First-principles data

Calculations on the (114) surface of TiIn2 (I41/amd) with r²SCAN yield a WF of 4.12 eV.

With r²SCAN, we obtain for the (109) facet of Fe8Pt (I4/mmm, No. 139) a WF of 4.87 eV.

Calculations on the (110) surface of Ca5Mg (P4/mmm) (11.1 Å film) with GGA-PBEsol yield a WF of 2.88 eV.

With r²SCAN, we obtain for the (01-15) facet of Zr3TaN4 (R-3m, No. 166) a WF of 2.81 eV.